r²SCAN run on LiMg15 (space group P-6m2) finished: unit-cell volume = 357.9 Å³, number of formula units Z = 1
r2SCAN+U run on Na2Fe2F7 (space group Imma, No. 74) finished: volume of the conventional unit cell = 572.4 Å³, number of formula units Z = 4
LDA run on ordered InAs0.875Sb0.125 (space group P-4m2, No. 115) finished: volume of the conventional unit cell = 451.5 Å³, number of atoms in the cell = 16
SevenNet-0 (machine-learned potential) run on BeHg4S2Se3 (space group Imm2, No. 44) finished: volume of the unit cell (20 atoms) = 521.0 Å³
r2SCAN+D4 run on C7H3F2P (space group P21/m) finished: cell volume V = 341.2 Å³, number of formula units Z = 2
optB88-vdW run on Pb3Hg2SeTe4 (space group R-3m, No. 166) finished: volume of the conventional unit cell (hexagonal axes) = 946.1 Å³, number of atoms in the cell = 30
r²SCAN run on Fr2Rb2Se (space group R-3m, No. 166) finished: conventional cell volume (hexagonal axes) = 2191 Å³, number of formula units Z = 6
GGA-PBE run on LiGa2SbO6 (space group R3, No. 146) finished: conventional cell volume (hexagonal axes) = 315.3 Å³, number of atoms in the cell = 30
r2SCAN0 run on elpasolite Rb2NaAlF6 (space group Fm-3m) finished: unit-cell volume = 556.4 Å³, number of atoms in the cell = 40
r²SCAN run on BaSrMg7Pt (space group P4mm, No. 99) finished: cell volume (Z = 1) = 282.7 Å³, volume per atom = 28.27 Å³
r²SCAN run on Nb3WCN2 (space group Imm2) finished: volume of the unit cell (Z = 2) = 165.1 Å³
HSE03 run on Ti2NbRuN4 (space group P-6m2) finished: cell volume V = 79.54 Å³, number of formula units Z = 1
r²SCAN run on Cs2OsO4 (space group P21/c, No. 14) finished: conventional cell volume = 649.9 Å³, number of formula units Z = 4
r²SCAN run on Pa2O5 (protactinium(V) oxide) (space group R-3m, No. 166) finished: volume of the conventional unit cell (hexagonal axes) = 285.4 Å³, number of atoms in the cell = 21
r²SCAN run on Sr2ZnAl (space group Amm2, No. 38) finished: volume of the conventional unit cell (8 atoms) = 258.9 Å³
r²SCAN run on NbMoCN (space group R3m, No. 160) finished: volume of the unit cell (hexagonal axes) = 129.8 Å³, number of atoms in the cell = 12, volume per atom = 10.82 Å³
r²SCAN run on Sc3CdN (space group Pm-3m, No. 221) finished: volume of the conventional unit cell (Z = 1) = 88.40 Å³
PET-MAD-S 1.6 (machine-learned potential) run on Pb2PF (space group R-3m, No. 166) finished: volume of the unit cell (hexagonal axes, Z = 3) = 272.9 Å³
HISS run on CuHg2AlTe4 (space group Cm) finished: cell volume V = 494.9 Å³, number of formula units Z = 2, volume per atom = 30.93 Å³
r2SCAN+rVV10 run on KTlTe2 (space group P63/mmc, No. 194) finished: unit cell volume (8 atoms) = 311.3 Å³
r²SCAN run on SrZrF6 (strontium hexafluorozirconate) (space group Cmme, No. 67) finished: unit cell volume = 440.6 Å³, number of formula units Z = 4
HSE06+D3 run on P2S3 (diphosphorus trisulfide) (space group R-3m, No. 166) finished: volume of the conventional unit cell (hexagonal axes) = 265.5 Å³, number of atoms in the cell = 15
r2SCAN+rVV10 run on La6Ru3I2 (space group P-3m1, No. 164) finished: cell volume V (11 atoms) = 338.2 Å³
RPBE run on BaMn2Sb2 (space group I4/mmm, No. 139) finished: conventional cell volume = 285.3 Å³, number of atoms in the cell = 10